Compound  Symmetry  Theory  Result
GaMgN  P4/nmm  DFT (LDA)  conventional cell volume 73.89 Å³; number of atoms in the cell 6; volume per atom 12.31 Å³
Fe$_{4}$RuPd  Cmme  DFT-PBE  conventional cell volume (Z = 4) 311.6 Å³
DyGdSe$_{2}$I$_{2}$  Pmm2  r2SCAN+rVV10  cell volume 212.4 Å³; number of atoms in the cell 6
GeSSe  P3m1  PET-MAD-S 1.6+D3(BJ) (machine-learned potential)  conventional cell volume (3 atoms) 63.59 Å³
MnSc$_{2}$GeO$_{6}$  R3  PET-OMat-S (machine-learned potential)  unit-cell volume (hexagonal axes, Z = 3) 342.3 Å³; volume per atom 11.41 Å³
InBP$_{2}$  R3m  DFT (LDA)  volume of the unit cell (hexagonal axes, Z = 3) 210.2 Å³; volume per atom 17.52 Å³
cubic calcium titanium oxide  -  SevenNet-0 (machine-learned potential)  unit cell volume (Z = 1) 58.81 Å³
GaCs$_{6}$Sb$_{3}$  P2$_{1}$/m  r2SCAN+rVV10  volume of the unit cell 865.6 Å³; number of atoms in the cell 20; volume per atom 43.28 Å³
YNbO$_{4}$ (yttrium orthoniobate)  P2$_{1}$  MACE-MPA-0 (machine-learned potential)  unit cell volume 150.4 Å³; number of formula units Z 2
MnCrAs$_{2}$  Pmc2$_{1}$  MACE-MPA-0 (machine-learned potential)  cell volume (Z = 2) 120.1 Å³
PbO$_{2}$ (lead(IV) oxide)  P$\bar{1}$  DFT-r2SCAN  unit-cell volume 479.5 Å³; number of formula units Z 11; volume per atom 14.53 Å³
RuW$_{2}$TiN$_{2}$  Imm2  DFT-PBEsol  cell volume 139.6 Å³; number of formula units Z 2; volume per atom 11.63 Å³
SnNiCuAg  Ama2  DFT-r2SCAN  cell volume (16 atoms) 240.8 Å³
AuY$_{2}$  Pnma  DFT-r2SCAN  unit cell volume (Z = 4) 317.3 Å³; volume per atom 26.44 Å³
GaInCdGeN$_{4}$  I$\bar{4}$  DFT-HSE06  volume of the conventional unit cell 210.5 Å³; number of atoms in the cell 16; volume per atom 13.15 Å³
Zn$_{2}$CdMgTe$_{4}$  I$\bar{4}$2m  DFT-r2SCAN  unit-cell volume (16 atoms) 505.3 Å³; volume per atom 31.58 Å³
PdRu$_{3}$Zr$_{4}$  Pmmm  DFT-r2SCAN  unit-cell volume 140.9 Å³; number of atoms in the cell 8; volume per atom 17.61 Å³
PtCu  P4mm  BLYP  unit cell volume 88.70 Å³; number of atoms in the cell 6; volume per atom 14.78 Å³
Ir$_{2}$CaP$_{2}$  P3$_{2}$21  DFT-r2SCAN  unit cell volume (15 atoms) 267.4 Å³
Al$_{9}$NbTi$_{2}$  Fmmm  DFT-r2SCAN  conventional cell volume (48 atoms) 753.3 Å³; volume per atom 15.69 Å³
L10 ZnPt  P4/mmm  TM  unit cell volume 27.95 Å³; number of atoms in the cell 2
bct elemental silicon  I4/mmm  Tersoff (force field)  volume of the unit cell 170.3 Å³; number of atoms in the cell 8
Pb$_{3}$Sr  R$\bar{3}$m  DFT-PBEsol  conventional cell volume (hexagonal axes) 1100 Å³; number of atoms in the cell 36
BaPbIrGe2  I4mm  DFT-r2SCAN  cell volume V (Z = 2) 238.1 Å³
Ti$_{2}$TaHfN$_{4}$  Cmmm  PET-OMAD-S (machine-learned potential)  volume of the conventional unit cell 163.0 Å³; number of formula units Z 2; volume per atom 10.19 Å³
Ga$_{12}$TiY$_{3}$  P4/mmm  DFT-r2SCAN  unit cell volume (16 atoms) 291.0 Å³
Os$_{2}$CaB$_{2}$  I4/mmm  DFT-PBE  conventional cell volume 160.3 Å³; number of formula units Z 2; volume per atom 16.03 Å³
AlBN$_{2}$  Amm2  rev-vdW-DF2  unit cell volume (Z = 6) 255.9 Å³; volume per atom 10.66 Å³
C$_{12}$H$_{10}$N$_{2}$O$_{4}$SZn  C2/c  r2SCAN+rVV10  unit cell volume (Z = 4) 1190 Å³
TaTlS$_{3}$  Pnma  DFT-PBE  cell volume V 488.8 Å³; number of atoms in the cell 20
Al$_{3}$P$_{2}$Sb  I$\bar{4}$m2  DFT-r2SCAN  conventional cell volume 278.3 Å³; number of formula units Z 2
La$_{3}$CBr$_{5}$  P$\bar{1}$  r2SCAN+rVV10  conventional cell volume 571.7 Å³; number of atoms in the cell 18